| Crystal | Symmetry | System | Functional | Remark | Result |
|---|---|---|---|---|---|
| NbPd5Cu2 | I4/mmm | - | r²SCAN | - | energy above the hull (EAH) 0.0 meV atom⁻¹; atomization energy per atom 4.63 eV/atom; total DOS at the Fermi energy 0.28 per eV per atom; Sommerfeld parameter γ from the bare DOS at EF 5.36 mJ/(mol K²); ρ 10.94 g/cm^3 |
| CoPtSi4 | P4/mmm | - | r²SCAN | - | direction-averaged CLTE at 300 K 8.243 ppm/°C; macroscopic Grüneisen parameter at 300 K 1.748; heat capacity Cp at 300 K 130.62 J/(mol K); entropy at 298.15 K 135.42 J/(mol K) |
| Ni6Zn2Al | P-62m | - | r²SCAN | - | energy above the hull (EAH) 119 meV atom⁻¹; atomization energy per atom 4.01 eV/atom; total DOS at the Fermi energy 0.57 per eV per atom; Sommerfeld parameter γ from the bare DOS at EF 12.06 mJ/(mol K²); ρ 8.35 g/cm^3 |
| La3Pd4Cu4 | Immm | - | r²SCAN | - | energy above the hull (EAH) 93 meV atom⁻¹; atomization energy per atom 4.46 eV/atom; total DOS at the Fermi energy 0.43 per eV per atom; Sommerfeld parameter γ from the bare DOS at EF 11.1 mJ/(mol K²); ρ 8.45 g/cm^3 |
| CsCl-type CaPd | - | - | r²SCAN | - | constant-volume heat capacity at 50 K 23.4 J/(mol K); constant-volume heat capacity at 100 K 38.2 J/(mol K); constant-volume heat capacity at 200 K 46.2 J/(mol K); constant-volume heat capacity at 298 K 48.2 J/(mol K); constant-volume heat capacity at 600 K 49.4 J/(mol K); constant-volume heat capacity at 1000 K 49.8 J/(mol K) |
| RuCu5Pd3 | Imm2 | - | PBEsol+DMFT | - | Sommerfeld parameter γ 29.781 mJ/(mol K²) |
| LaCrC2 | Amm2 | - | PBEsol+DMFT | - | Sommerfeld parameter γ 18.508 mJ/(mol K²) |
| NaMn2Te4 | R-3m | - | r2SCAN+rVV10 | - | energy above the hull (EAH) 21 meV atom⁻¹; atomization energy per atom 3.16 eV/atom; total DOS at the Fermi energy 0.22 per eV per atom; Sommerfeld parameter γ from the bare DOS at EF 3.64 mJ/(mol K²); ρ 5.83 g/cm^3; heat of formation with spin-orbit effects included -0.574 eV/atom |
| Sc3Ti5P8 | R-3m | - | PBEsol+DMFT | - | Sommerfeld parameter γ 19.49 mJ/(mol K²) |
| TaP | I41md | - | r²SCAN | - | entropy of lattice vibrations at 50 K 2.8 J/(mol K); entropy of lattice vibrations at 100 K 12.4 J/(mol K); entropy of lattice vibrations at 200 K 32.8 J/(mol K); entropy of lattice vibrations at 298 K 48.8 J/(mol K); entropy of lattice vibrations at 600 K 81.0 J/(mol K); entropy of lattice vibrations at 1000 K 106.0 J/(mol K) |
| (010) Ti2GaSi3 surface | Amm2 | 3.6 Å slab | PBEsol+DMFT | - | Sommerfeld parameter γ 10.836 mJ/(mol K²) |
| FeNiPt4Ga2 | P4/mmm | - | r²SCAN | - | energy above the hull (EAH) 66 meV atom⁻¹; atomization energy per atom 5.16 eV/atom; total DOS at the Fermi energy 0.67 per eV per atom; Sommerfeld parameter γ from the bare DOS at EF 12.56 mJ/(mol K²); ρ 15.2 g/cm^3; heat of formation with spin-orbit effects included -0.415 eV/atom |
| TbIr2Ge2 | P4/nmm | - | r²SCAN | 4f levels left out | energy above the hull (EAH) 3 meV atom⁻¹; total DOS at the Fermi energy 0.45 per eV per atom; Sommerfeld parameter γ from the bare DOS at EF 5.25 mJ/(mol K²); ρ 12.9 g/cm^3; heat of formation with spin-orbit effects included -0.845 eV/atom |
| CrMn2Pt9 | P4/mmm | - | r²SCAN | - | energy above the hull (EAH) 3 meV atom⁻¹; atomization energy per atom 5.54 eV/atom; total DOS at the Fermi energy 0.93 per eV per atom; Sommerfeld parameter γ from the bare DOS at EF 26.4 mJ/(mol K²); ρ 17.84 g/cm^3; heat of formation with spin-orbit effects included -0.432 eV/atom |
| amorphous SnGaInOx (Sn:Ga:In = 39:37:24) | - | - | r2SCAN+rVV10 | a learned potential made the glass | vibrational entropy S_vib at 300 K 2.41 k_B per atom; zero-point energy 67.7 meV atom⁻¹ |
| Cu4Zn3Ga2 | R-3m | - | r2SCAN, harmonic | - | upper edge divided by lower edge of the lowest-frequency gap in the r2SCAN phonon spectrum (set to 1 without a gap) 1; r2SCAN zero-point vibrational energy 27.4 meV atom⁻¹; vibrational entropy S_vib at 298 K (r2SCAN) 329.4 J/(mol K) |
| RhIr2 | Immm | - | r²SCAN | - | energy above the hull (EAH) 0.0 meV atom⁻¹; atomization energy per atom 6.59 eV/atom; total DOS at the Fermi energy 0.92 per eV per atom; Sommerfeld parameter γ from the bare DOS at EF 6.48 mJ/(mol K²); ρ 19.24 g/cm^3; heat of formation with spin-orbit effects included -0.040 eV/atom |
| HfCo3P2 | C2/m | - | r²SCAN | - | energy above the hull (EAH) 38 meV atom⁻¹; atomization energy per atom 5.35 eV/atom; total DOS at the Fermi energy 0.33 per eV per atom; Sommerfeld parameter γ from the bare DOS at EF 4.74 mJ/(mol K²); ρ 9.61 g/cm^3; heat of formation with spin-orbit effects included -0.797 eV/atom |
| MnIrTe4 | P2/m | - | r2SCAN+rVV10 | - | energy above the hull (EAH) 40 meV atom⁻¹; atomization energy per atom 3.85 eV/atom; total DOS at the Fermi energy 0.36 per eV per atom; Sommerfeld parameter γ from the bare DOS at EF 5.10 mJ/(mol K²); ρ 8.26 g/cm^3; heat of formation with spin-orbit effects included -0.334 eV/atom |
| Nb2WTe4Se2 | R3m | - | r2SCAN+rVV10 | - | energy above the hull (EAH) 80 meV atom⁻¹; atomization energy per atom 4.64 eV/atom; total DOS at the Fermi energy 0.30 per eV per atom; Sommerfeld parameter γ from the bare DOS at EF 6.30 mJ/(mol K²); ρ 7.65 g/cm^3; heat of formation with spin-orbit effects included -0.479 eV/atom |
| Hf5Ti2In5 | C2/m | - | r²SCAN | - | energy above the hull (EAH) 51 meV atom⁻¹; atomization energy per atom 4.63 eV/atom; total DOS at the Fermi energy 0.48 per eV per atom; Sommerfeld parameter γ from the bare DOS at EF 13.6 mJ/(mol K²); ρ 10.27 g/cm^3; heat of formation with spin-orbit effects included -0.199 eV/atom |
| NiS2 | P-3m1 | - | PBEsol+DMFT | - | Sommerfeld parameter γ 3.171 mJ/(mol K²) |
| Ca2Pt4AuGa3 | P-4m2 | - | r²SCAN | - | energy above the hull (EAH) 63 meV atom⁻¹; atomization energy per atom 4.74 eV/atom; total DOS at the Fermi energy 0.36 per eV per atom; Sommerfeld parameter γ from the bare DOS at EF 8.5 mJ/(mol K²); ρ 11.12 g/cm^3; heat of formation with spin-orbit effects included -0.828 eV/atom |
| Ga2AlPAs2 | Cm | - | PET-OMAD-S (machine-learned potential) | - | lowest zone-center optical phonon frequency (negative if imaginary) 76.12 1/cm; direction-averaged CLTE at 300 K 4.238 ppm/°C; macroscopic Grüneisen parameter at 300 K 0.521; heat capacity Cp at 300 K 135.18 J/(mol K); entropy at 298.15 K 181.26 J/(mol K) |
| Sc4BSe3 | Cmmm | - | r²SCAN | - | energy above the hull (EAH) 32 meV atom⁻¹; atomization energy per atom 5.30 eV/atom; total DOS at the Fermi energy 0.28 per eV per atom; Sommerfeld parameter γ from the bare DOS at EF 5.20 mJ/(mol K²); ρ 4.63 g/cm^3 |
| Sr4Pd2Ag5 | P2/m | - | r²SCAN | - | energy above the hull (EAH) 62 meV atom⁻¹; atomization energy per atom 3.05 eV/atom; total DOS at the Fermi energy 0.37 per eV per atom; Sommerfeld parameter γ from the bare DOS at EF 9.7 mJ/(mol K²); ρ 6.44 g/cm^3 |
| BaBiBr | P21/m | - | r2SCAN+rVV10 | - | energy above the hull (EAH) 0.0 meV atom⁻¹; atomization energy per atom 3.79 eV/atom; total DOS at the Fermi energy 0.011 per eV per atom; Sommerfeld parameter γ from the bare DOS at EF 0.09 mJ/(mol K²); ρ 6.70 g/cm^3; heat of formation with spin-orbit effects included -1.703 eV/atom |
| MgCo5Ga4 | P4/mmm | - | r²SCAN | - | energy above the hull (EAH) 60 meV atom⁻¹; atomization energy per atom 3.78 eV/atom; total DOS at the Fermi energy 0.28 per eV per atom; Sommerfeld parameter γ from the bare DOS at EF 6.5 mJ/(mol K²); ρ 8.18 g/cm^3 |
| LaNiZn2Ga | Imm2 | - | r²SCAN | - | energy above the hull (EAH) 67 meV atom⁻¹; atomization energy per atom 3.30 eV/atom; total DOS at the Fermi energy 0.79 per eV per atom; Sommerfeld parameter γ from the bare DOS at EF 9.35 mJ/(mol K²); ρ 7.18 g/cm^3 |
| Sc2RuNi | Fm-3m | - | PBEsol | - | lowest zone-center optical phonon frequency (negative if imaginary) 160.5 1/cm; direction-averaged CLTE at 300 K 9.376 ppm/°C; macroscopic Grüneisen parameter at 300 K 1.562; heat capacity Cp at 300 K 95.52 J/(mol K); entropy at 298.15 K 122.20 J/(mol K) |
| GdNiAl4 | Cmcm | - | r²SCAN | - | energy above the hull (EAH) 0.0 meV atom⁻¹; atomization energy per atom 4.41 eV/atom; total DOS at the Fermi energy 0.32 per eV per atom; Sommerfeld parameter γ from the bare DOS at EF 4.56 mJ/(mol K²); ρ 5.22 g/cm^3 |
| Y6FeBi2 | P-62m | on the lattice of Y6FeSb2 | PBEsol+DMFT | - | Sommerfeld parameter γ 26.001 mJ/(mol K²) |